Formula; Space group; Functional; Cell volume (Z = 2) [Å³]
Mg5Zn2Se7; Immm; SevenNet-l3i5 (machine-learned potential); 574.3